Calculated properties

Formula & Symmetry & Functional & Upper edge divided by lower edge of the lowest-frequency gap in the r2SCAN phonon spectrum (set to 1 without a gap) & E$_{ZPE}$ (r2SCAN) [meV atom⁻¹] & S$_{vib}$(298 K, r2SCAN) [J/(mol K)] & observed \\
\hline
Zn$_2$(Se$_2$O$_4$)(SeO$_3$) & P1 & r2SCAN+rVV10, harmonic & 1.09 & 62.3 & 295 & - \\
K$_2$Sr(OH)$_2$Se·6H$_2$O & P4mm & r2SCAN+rVV10, harmonic & 1.08 & 188.8 & 429 & - \\
NaLi$_3$(SO$_4$)$_2$ & P-3 & r2SCAN, harmonic & 1.18 & 88.0 & 259 & - \\
alpha-CaF$_2$ & - & r2SCAN, harmonic & 1 & 48.2 & 67.8 & standard entropy = 68.5 J/(mol K) (298 K) \\